Sm2MnTiO6 in P2_1/c, monoclinic; PBE+U; unit cell volume (Z = 2): 249.4 Å³; volume per atom: 12.47 Å³
AlGa3B4N4P4 in P-6m2, hexagonal; PET-OMat-S+D3(BJ) (machine-learned potential); unit cell volume: 231.4 Å³; number of formula units Z: 1; volume per atom: 14.47 Å³
ScCo6Ga5 in Cmmm, orthorhombic; r2SCAN; unit cell volume: 292.3 Å³; number of atoms in the cell: 24
In4AlGa3P4As4 in P1; PET-OMat-S (machine-learned potential); unit cell volume: 399.7 Å³; number of formula units Z: 1
InCuFe2S4 in I-42m, tetragonal; MACE-MPA-0 (machine-learned potential); unit cell volume: 323.8 Å³; number of atoms in the cell: 16; volume per atom: 20.24 Å³
Cl in I-43m, cubic; rev-vdW-DF2; unit cell volume (16 atoms): 726.7 Å³
CaRuRhAs2 in I-4m2, tetragonal; optB88-vdW; unit cell volume: 187.8 Å³; number of atoms in the cell: 10; volume per atom: 18.78 Å³
KScTeSe in P1; HSE06; unit cell volume: 352.6 Å³; number of atoms in the cell: 12
Cr2Ti3CN4 in Immm, orthorhombic; r2SCAN; unit cell volume: 187.6 Å³; number of formula units Z: 2
La2Pt3ZnAl4 in P-4m2, tetragonal; r2SCAN; unit cell volume: 196.4 Å³; number of atoms in the cell: 10
Ba2AuSbTe4 in Pmmm, orthorhombic; PBEsol; unit cell volume: 280.0 Å³; number of formula units Z: 1
Ti22N29 in C2/m, monoclinic; r2SCAN; unit cell volume (Z = 2): 1079 Å³
Ca4CdO5 in C2/m, monoclinic; HSEsol; unit cell volume (Z = 4): 528.4 Å³
MgSe in P6_3/mmc, hexagonal; r2SCAN+rVV10; unit cell volume (4 atoms): 97.36 Å³
Mg2Cd2SeS3 in Imm2; PBEsol; unit cell volume (16 atoms): 309.5 Å³; volume per atom: 19.35 Å³
InAlP2 in Pmmn, orthorhombic; LDA; unit cell volume: 144.4 Å³; number of formula units Z: 2; volume per atom: 18.05 Å³